Rb2SiP4O13 [P-1, #2]; r²SCAN; energy offset between the first and second valence bands: 0.00 eV
AgCs2Cl7 [I4/mmm, #139]; r2SCAN+rVV10; energy offset between the first and second valence bands: 0.00 eV
CeNa2Cl6 [R-3, #148]; r2SCAN+rVV10; energy offset between the first and second valence bands: 0.00 eV
Mg2Ca2GeSi [P4mm, #99]; r²SCAN; energy offset between the first and second valence bands: 0.00 eV
SnGa2F8 [P-3m1, #164]; r²SCAN; energy offset between the first and second valence bands: 2.24 eV
V2DyK2RbO8 [P-3m1, #164]; r²SCAN; energy offset between the first and second valence bands: 0.00 eV
Cd2Rb3Br7 [I4/mmm, #139]; r2SCAN+rVV10; energy offset between the first and second valence bands: 0.00 eV
BaNO3Cl [Pnma, #62]; r²SCAN; energy offset between the first and second valence bands: 0.00 eV
K2LiRhBr6 [P-3m1]; r2SCAN+rVV10; energy offset between the first and second valence bands: 0.00 eV
Bi2ZnK2Cs2 [R-3m, #166]; r2SCAN+rVV10; energy offset between the first and second valence bands: 0.17 eV
Sc2Ba3S6 [I4/mmm, #139]; r2SCAN+rVV10; energy offset between the first and second valence bands: 0.14 eV
CrAg3O4F [P-43m, #215]; r²SCAN; energy offset between the first and second valence bands: 0.30 eV